Calculated properties

crystal & space group & functional & result \\
\hline
CoNiSi & F$\bar{4}$3m, #216 & GGA-PBE & volume of the unit cell (Z = 4) 155.2 Å³ \\
Sc$_4$Ag$_2$PdAl & R$\bar{3}$m, #166 & SevenNet-0 (machine-learned potential) & volume of the unit cell (hexagonal axes, Z = 3) 468.6 Å³ \\
CsPtIrTe$_3$ & C2/m, #12 & r²SCAN & volume of the unit cell 753.1 Å³; number of atoms in the cell 24; volume per atom 31.38 Å³ \\
CaAuZn$_2$Sn & I4mm, #107 & GGA-PBEsol & volume of the unit cell (10 atoms) 209.4 Å³ \\